DFT results

r2SCAN run on RaAl2Si2O8 (P-3) finished: cell volume = 195.7 Å³, number of formula units Z = 1
SOGGA run on Cu4CdHgSn2Te8 (Amm2, no. 38) finished: cell volume = 931.9 Å³, number of formula units Z = 2, volume per atom = 29.12 Å³
r²SCAN+rVV10 run on beryllium pyrophosphate (C2/m, no. 12) finished: cell volume = 276.1 Å³, number of atoms in the cell = 22
r²SCAN+D3(BJ) run on Li3Sb (Fm-3m) finished: cell volume = 270.9 Å³, number of formula units Z = 4, volume per atom = 16.93 Å³
r²SCAN+rVV10 run on DyEr2In3Te6 (C2/m) finished: cell volume (Z = 2) = 786.7 Å³
PET-MAD-S 1.6 (machine-learned potential) run on wurtzite zinc oxide finished: cell volume (4 atoms) = 47.21 Å³
LDA run on RuNi3GeSi3 (R3, no. 146) finished: cell volume (hexagonal axes) = 279.9 Å³, number of atoms in the cell = 24
r²SCAN+D3(BJ) run on NaAg3Li2Sb2 (P3m1, no. 156) finished: cell volume (Z = 1) = 163.3 Å³
r2SCAN run on Sr4Au4AsPBi2 (P3m1) finished: cell volume = 326.1 Å³, number of formula units Z = 1
r2SCAN run on La2PdCuGe2 (P-6m2, no. 187) finished: cell volume (Z = 1) = 136.1 Å³
r2SCAN run on Heusler Rh2MnAl finished: cell volume = 217.4 Å³, number of formula units Z = 4
r2SCAN run on anhydrite (calcium sulfate) finished: cell volume = 304.8 Å³, number of formula units Z = 4, volume per atom = 12.70 Å³
PBE run on ordered PbSe0.5Te0.5 (P3m1, no. 156) finished: cell volume = 163.8 Å³, number of atoms in the cell = 4
r2SCAN run on CuRuO4 (Pnc2, no. 30) finished: cell volume = 119.8 Å³, number of atoms in the cell = 12
EAM (force field) run on Ag5Cu3 (Pmm2, no. 25) finished: cell volume (8 atoms) = 123.7 Å³
r²SCAN+U run on VMoF6 (R-3, no. 148) finished: cell volume (hexagonal axes, 24 atoms) = 316.8 Å³